1. B11 ZrAg (P4/nmm): PET-MAD-S 1.6 (machine-learned potential) unit cell volume (Z = 2) 80.47 Å³, volume per atom 20.12 Å³
2. Cs-Au-Ag compound Cs4Au3Ag (Pmm2): DFT-r2SCAN unit cell volume 328.4 Å³, number of atoms in the cell 8
3. MnTiF7 (manganese titanium fluoride) (C2/c): r2SCAN+U unit cell volume 520.6 Å³, number of atoms in the cell 36, volume per atom 14.46 Å³
4. Zr3TeCl7 (P3m1): r2SCAN+rVV10 unit cell volume 305.1 Å³, number of atoms in the cell 11
5. Ti-Al compound TiAl2 (Cmmm): PET-OMat-S (machine-learned potential) unit cell volume (Z = 4) 191.2 Å³
6. hcp In (P63/mmc): DFT-r2SCAN unit cell volume 52.88 Å³, number of atoms in the cell 2
7. Ti2RuFeO6 (titanium ruthenium iron oxide) (R3): DFT-PBE unit cell volume (hexagonal axes) 315.3 Å³, number of atoms in the cell 30
8. SrH2S2 (P-3m1): DFT (LDA) unit cell volume (Z = 1) 99.86 Å³
9. InAlPSb (P3m1): revTPSS unit cell volume 108.6 Å³, number of formula units Z 1, volume per atom 27.14 Å³
10. DySF (Pnma): DFT-PBE unit cell volume (12 atoms) 203.9 Å³, volume per atom 16.99 Å³
11. InRhVO6 (Pc): DFT-r2SCAN unit cell volume (Z = 8) 775.4 Å³
12. CsBaSb (cesium barium antimonide) (P-6m2): r2SCAN+rVV10 unit cell volume (3 atoms) 162.8 Å³, volume per atom 54.25 Å³
13. Nb-Mo compound NbMo (Cmmm): DFT-PBEsol unit cell volume (4 atoms) 65.79 Å³, volume per atom 16.45 Å³
14. MgSi5 (magnesium silicide) (P-3m1): DFT-r2SCAN unit cell volume (12 atoms) 236.5 Å³, volume per atom 19.71 Å³
15. Au3HSe2O8 (C2/m): DFT-r2SCAN unit cell volume 451.6 Å³, number of atoms in the cell 28
16. Ba2GaGeN (P2_1/m): DFT-r2SCAN unit cell volume (10 atoms) 270.4 Å³